First-principles data

nickel fluoride NiF₃ [R3̄]; r2SCAN+rVV10; unit-cell volume (hexagonal axes): 248.2 Å³; number of atoms in the cell: 24
AcPd₂ intermetallic [I4/mmm]; DFT (r2SCAN); unit-cell volume: 276.4 Å³; number of atoms in the cell: 12